First-principles data

formula, space group, method, calculated band gap [eV]
NNb2O5Y, P1, r²SCAN, 2.81
C6Li2N6RuZn, Fm-3m, r²SCAN, 3.16